{"compound": "Sc2MgPt2", "space_group": "P4/mbm, No. 127", "method": "r2SCAN meta-GGA", "shear elastic modulus [GPa]": 27.0, "E [GPa]": 75.0, "lateral contraction ratio ν": 0.39, "density ρ [g/cm^3]": 8.80, "incompressibility K [GPa]": 114, "universal elastic anisotropy index": 1.7}